Simulation summary

At the DFT-r2SCAN level, NiCu2Ga8 (C2/m) shows a main component V_zz of the EFG tensor at Ni of -1.51 ×10²¹ V/m², a Ni quadrupolar asymmetry parameter η_Q of 0.99, a magnitude of the Ni quadrupole coupling constant of 5.93 MHz, a highest-frequency Ni NQR line of 3.42 MHz, a main component V_zz of the EFG tensor at Cu of 0.98 ×10²¹ V/m² and a Cu quadrupolar asymmetry parameter η_Q of 0.95. According to DFT-r2SCAN, Sc4Mo2In3C3 (C2/c) has a main component V_zz of the EFG tensor at Mo of 7.88 ×10²¹ V/m², a Mo quadrupolar asymmetry parameter η_Q of 0.55, a magnitude of the Mo quadrupole coupling constant of 4.19 MHz and a highest-frequency Mo NQR line of 1.19 MHz.